| Compound | Space group | Theory | Remark | Net moment [μB/formula unit] |
|---|---|---|---|---|
| AuMnZrS4 | Imma | r²SCAN | another spin order may be lower | 4.00 |